DFT results

r2SCAN+rVV10 with HSE06 band edges predicts that interstitial F in Te2O3F2 (P-1) (in the growth that favours it most) has a formation energy for EF in the middle of the band gap of 1.23 eV.

DFT (r2SCAN) gives GaPdTm (Pnma) a L* of 79, a CIE a* of 2, a b* coordinate in CIELAB colour space of 13 and a CIELAB chroma of 13.

DFT (r2SCAN) predicts that AlInN2 (Pna2_1) has a S11 at 0 K of 4.28 1/TPa, a S22 at 0 K of 4.38 1/TPa, a S33 at 0 K of 3.66 1/TPa, a S12 at 0 K of -1.53 1/TPa, a S13 at 0 K of -0.74 1/TPa and a S23 at 0 K of -0.93 1/TPa.

r2SCAN+rVV10 gives Rb2TeSe4 (C2/m) a formation energy of -0.75 eV atom⁻¹.